r2SCAN+rVV10 with HSE06 band edges run on ScPtSb(100) (F-43m)/SrTiO3(100) (Pm-3m), coincidence cell 2 finished: valence band discontinuity ΔEv (positive if higher in ScPtSb) = 3.64 eV, conduction band discontinuity ΔEc (positive if higher in ScPtSb) = 1.08 eV
r2SCAN with HSE06 band edges run on Cu3P4S3Br3 in Pnma, interstitial H finished: luminescence band width at 300 K for capture of a hole by the defect with charge -1 = 0.32 eV
r2SCAN run on Ca2Pt2In in Immm finished: elastic constant C44 = 22.6 GPa, elastic constant C55 = 31.0 GPa, elastic constant C66 = 44.6 GPa
r2SCAN run on Zn3BeS4 in P-43m, temperature: 300 finished: r2SCAN Boltzmann-transport lattice thermal conductivity κl along the best-conducting direction at 300 K = 18.01 W/mK, isotope-pure κph at T = 300 K, averaged over directions (BTE, r2SCAN) = 19.39 W/mK, r2SCAN BTE 4ph share of heat-carrying phonon scattering at T = 300 K = 9.2 %, thermal-conductivity-weighted median phonon mean free path at 300 K from r2SCAN BTE calculations = 160.0 nm, phononic thermal conductivity κph parallel to the crystallographic a axis at 300 K from the BTE at the r2SCAN level = 18.01 W/mK, lattice thermal conductivity along the b axis at 300 K (BTE, r2SCAN) = 18.01 W/mK
PBEsol run on Ca3SSe2 in P-3m1 finished: harmonic mean of the directional hole effective masses = 0.421 m_0, polycrystalline shear modulus in the Voigt-Reuss-Hill approximation = 36.85 GPa, modulus of elasticity (Hill average) = 90.37 GPa, c11 = 101.4 GPa, c12 = 28.15 GPa
r2SCAN run on V2MnPd9 in P4/mmm finished: volume = 14.7 A^3/atom
r2SCAN run on Mo2FeB2 in Immm finished: elastic constant C11 = 470 GPa, elastic constant C12 = 162 GPa, elastic constant C13 = 214 GPa, elastic constant C22 = 525 GPa, elastic constant C23 = 147 GPa, elastic constant C33 = 529 GPa
r2SCAN+rVV10 run on anti-Ruddlesden-Popper Ca4Sb2O(001) surface in I4/mmm finished: VBM depth below vacuum = 3.83 eV
HSE06 run on C8H4BrNO3 in Pna2_1 finished: computed smallest direct gap = 3.58 eV, computed band gap including spin-orbit coupling = 3.58 eV
r2SCAN+rVV10 run on Sr6PN2Cl3 in C2/m finished: electric field gradient Vzz at P = 1.65 ×10²¹ V/m², ηQ(P) = 0.00, electric field gradient Vzz at N = 1.16 ×10²¹ V/m², ηQ(N) = 0.01, modulus of the nitrogen nuclear quadrupole coupling e²Qq/h = 0.574 MHz, highest nuclear quadrupole resonance frequency of nitrogen = 0.431 MHz
r2SCAN run on Ba2Au2In in C2/c finished: modulus of the indium nuclear quadrupole coupling e²Qq/h = 78.4 MHz, highest nuclear quadrupole resonance frequency of indium = 13.1 MHz
r2SCAN run on Fe3N2 in I4/mmm, -0.75% uniaxial strain along [100] (remark: not the ground state; doubtful: the cells may be in different spin or electronic states, so their differences needn't come from the stated change) finished: volume = 9.8 A^3/atom
r2SCAN+U run on W2(PO4)3 in R-3 finished: electron effective mass in the ab plane = 7.2 m_0, me*[001] = 36 m_0
r2SCAN+rVV10 run on PbYBiZrO6(110) surface in P4bm finished: VBM depth below vacuum = 4.27 eV
r2SCAN run on VTaO4 in I4_1md, neutral Va_{O} center (next to 2 Ta and 1 V), supercell of 36 atoms finished: mean outward relaxation of the nearest neighbours around the defect = 0.097 Å, max. displacement of host atoms = 0.220 Å
r2SCAN run on Y6Si2Bi in Immm finished: 4d orbital population per Y atom (occupied states) = 2.1, centroid of the occupied Y 4d PDOS (EF = 0) = -1.63 eV, 3p orbital population per Si atom (occupied states) = 3.1, centroid of the occupied Si 3p PDOS (EF = 0) = -2.71 eV, 6s orbital population per Bi atom (occupied states) = 1.6, centroid of the occupied Bi 6s PDOS (EF = 0) = -11.56 eV